Computed values

## Mg2IrPt intermetallic (space group P4/mmm)
r2SCAN results
bulk modulus: 147 GPa

## Sr3FeN3 (strontium iron nitride) (space group Cmcm)
r2SCAN results
bulk modulus: 76 GPa

## G-phase Sc6Co16Si7
r2SCAN results
bulk modulus: 161 GPa

## Hf3Ga2 (space group P4/mbm)
SevenNet-l3i5 (machine-learned potential) results
bulk modulus: 128 GPa

## V3SCl7 (space group P3m1)
r²SCAN+rVV10 results
bulk modulus: 26 GPa

## ZrTiGe (zirconium titanium germanide) (space group P-62m)
r2SCAN results
bulk modulus: 138 GPa

## ordered Sr0.2Ca0.8O (space group R-3m)
r²SCAN+rVV10 results
bulk modulus: 114 GPa

## La2Ag2Sn3 intermetallic (space group Cmcm)
r²SCAN+rVV10 results
bulk modulus: 73 GPa